Computed values

| Crystal | Space group | System | Method | Result | experiment |
|---|---|---|---|---|---|
| La3ReO8 | Cmcm, no. 63 | hole carriers | HSE06 + SOC | Seebeck coefficient at 300 K (doping 1e+18 per cm³) 738 μV/K; Seebeck coefficient at 300 K (doping 1e+19 per cm³) 539 μV/K; Seebeck coefficient at 300 K (doping 1e+20 per cm³) 341 μV/K; Seebeck coefficient at 300 K (doping 1e+21 per cm³) 146 μV/K | - |
| Y5Zr4Co4 | I4/m, no. 87 | - | r²SCAN | nearest neighbours (Zr–Co) 2.60 Å; nearest neighbours (Y–Co) 2.88 Å | - |
| MgVF4 | Cmmm | - | r²SCAN+U | quadrupole coupling size (V) 0.798 MHz; highest NQR line (V) 0.161 MHz | - |
| Ti3Bi | Pm-3n | - | r²SCAN | theoretical band gap with spin-orbit coupling 0.00 eV | Ti3Bi (phase not stated): band gap = 0 eV (a metal, no gap) |